First-principles data

| crystal | symmetry | theory | result |
|---|---|---|---|
| VWO₂ | R3̄m | DFT-HSE06 | unit cell volume (hexagonal axes) 125.0 Å³; number of formula units Z 3 |
| ScIr4B4 | P42/nmc | DFT-r2SCAN | unit cell volume (Z = 2) 208.6 Å³ |